## cubic STO
r²SCAN results
computed electronic band gap: 2.3 eV
measured: band gap 3.2 eV (cubic perovskite)

## HfZr2Ni2 (P4/mbm)
r²SCAN results
abs(CQ) for Zr: 12.7 MHz
position of the highest-frequency peak in the zirconium NQR spectrum: 3.68 MHz
EFG tensor eigenvalue Vzz for Ni: 4.90 ×10²¹ V/m²
quadrupole asymmetry parameter for nickel: 0.47
abs(CQ) for Ni: 19.2 MHz
position of the highest-frequency peak in the nickel NQR spectrum: 9.94 MHz

## Cu6ZnAl (P-6m2)
GGA-PBEsol results
remark: without LO-TO splitting
maximum zone-center phonon frequency (no LO-TO splitting): 310 cm-1

## La6Bi2Sb3Se (C2/m), (100) surface, ending in La2BiSb over La2SbSe
r²SCAN+rVV10 results
electron work function: 3.5 eV